r²SCAN+rVV10 run on SnGeTe₂(101̄4) surface (R3m) finished: γ_surf = 0.34 J/m²